First-principles data

ordered BaZr$_{0.5}$Hf$_{0.5}$O$_3$ in P4/mmm; r2SCAN; heat of formation -3.6 eV/atom
LiTl$_3$Ce$_2$Se$_6$ in C2/m; r2SCAN+rVV10; convex hull distance ΔE$_{hull}$ 24 meV atom⁻¹; cohesive energy per atom 4.08 eV/atom; ρ 6.67 g/cm³; energy of formation including the spin-orbit interaction -1.254 eV/atom